Computed values

[PBEsol+D3(BJ)] GaIn2As3 in P3m1: unit cell volume (Z = 2) = 307.9 Å³
[r2SCAN+U+rVV10] RaMnI4 in I41/amd: cell volume V = 1189 Å³, number of formula units Z = 4
[rev-vdW-DF2] HfTa2ZrSi4 in Pmm2, #25: unit cell volume = 136.4 Å³, number of formula units Z = 1
[PBE] ZrBr in C2/m: unit cell volume (Z = 20) = 1057 Å³